DFT results

compound & space group & functional & result \\
\hline
Zn$_5$RuY$_6$ & Cmmm & DFT-r2SCAN & avg. Bader charge (Y) 1.49 e; avg. Bader charge (Ru) -2.25 e; avg. Bader charge (Zn) -1.33 e \\
NbPt12Al3 & P4/mmm & DFT-r2SCAN & avg. Bader charge (Nb) 1.75 e; avg. Bader charge (Pt) -0.68 e; avg. Bader charge (Al) 2.13 e \\
Fr$_2$CO$_3$·3H$_2$O & P2/c & DFT-r2SCAN & avg. Bader charge (Fr) 0.92 e; avg. Bader charge (H) 0.62 e; avg. Bader charge (C) 2.31 e; avg. Bader charge (O) -1.31 e \\
Zn$_2$Co$_2$La & C2/m & DFT-r2SCAN & avg. Bader charge (La) 1.41 e; avg. Bader charge (Co) -0.51 e; avg. Bader charge (Zn) -0.19 e \\
AlZnCa$_2$ & P4/mmm & DFT-r2SCAN & avg. Bader charge (Ca) 1.28 e; avg. Bader charge (Zn) -1.23 e; avg. Bader charge (Al) -1.33 e \\
PtMg & P4/mmm & DFT-r2SCAN & avg. Bader charge (Mg) 1.63 e; avg. Bader charge (Pt) -1.63 e \\
MgSrBr$_4$ & P2/m & r2SCAN+rVV10 & avg. Bader charge (Sr) 1.57 e; avg. Bader charge (Mg) 1.72 e; avg. Bader charge (Br) -0.82 e \\
C$_{18}$H$_6$S$_3$ & P2$_1$ & r2SCAN+rVV10 & avg. Bader charge (C) -0.05 e; avg. Bader charge (H) 0.07 e; avg. Bader charge (S) 0.18 e \\
Sb$_3$Te & R$\bar{3}$m & r2SCAN+rVV10 & avg. Bader charge (Sb) 0.09 e; avg. Bader charge (Te) -0.27 e \\
SnKCs$_2$F$_8$ & P2/m & DFT-r2SCAN & avg. Bader charge (Cs) 0.94 e; avg. Bader charge (K) 0.92 e; avg. Bader charge (Sn) 2.83 e; avg. Bader charge (F) -0.70 e \\
Cr$_2$ZnTe$_4$ & Fd$\bar{3}$m & r2SCAN+rVV10 & avg. Bader charge (Zn) 0.59 e; avg. Bader charge (Cr) 1.04 e; avg. Bader charge (Te) -0.67 e \\
Ga$_3$AuSr$_4$ & Pmm2 & DFT-r2SCAN & avg. Bader charge (Sr) 1.29 e; avg. Bader charge (Au) -1.64 e; avg. Bader charge (Ga) -1.18 e \\
SnSrS$_2$ & Pmn2$_1$ & r2SCAN+rVV10 & avg. Bader charge (Sr) 1.52 e; avg. Bader charge (Sn) 1.02 e; avg. Bader charge (S) -1.27 e \\
Pd$_9$Mn$_2$Ta & P4/mmm & DFT-r2SCAN & avg. Bader charge (Ta) 1.66 e; avg. Bader charge (Mn) 0.95 e; avg. Bader charge (Pd) -0.39 e \\
RbCs$_4$Br$_5$ & I4/mmm & r2SCAN+rVV10 & avg. Bader charge (Cs) 0.83 e; avg. Bader charge (Rb) 0.85 e; avg. Bader charge (Br) -0.84 e \\
Fr$_2$RbCmF$_6$ & Fm$\bar{3}$m & DFT-r2SCAN & avg. Bader charge (Fr) 0.94 e; avg. Bader charge (Rb) 0.90 e; Bader partial charge averaged over Cm sites 2.26 e; avg. Bader charge (F) -0.84 e \\